First-principles data

MoCu (P4/mmm, No. 123) by GGA-PBE => cell volume (2 atoms) 27.64 Å³
MgZnSiO4 (Imma) by SevenNet-0 (machine-learned potential) => cell volume 283.6 Å³, number of atoms in the cell 28, volume per atom 10.13 Å³
Mg<sub>6</sub>SnSiNF (F-43m, No. 216) by GGA-PBEsol => cell volume (40 atoms) 656.5 Å³
K<sub>3</sub>BrI<sub>2</sub> (P-3m1, No. 164) by HSE12 => cell volume (Z = 1) 254.5 Å³, volume per atom 42.42 Å³